Simulation summary

formula	space group	case	method	result
CaTe3O8	C2/c	P substituting for O (site 2 of 4), 1 in 16	r2SCAN+D3(BJ)-ATM	net spin moment of the cell 1 μB; largest spin moment on one atom 0.172 μB
RbGeON	Ima2, no. 46	-	HSE06	theoretical band gap 3.84 eV